r²SCAN+U run on tetragonal NaLiUF6 in P4_2nm finished: cell volume V = 255.4 Å³, number of atoms in the cell = 18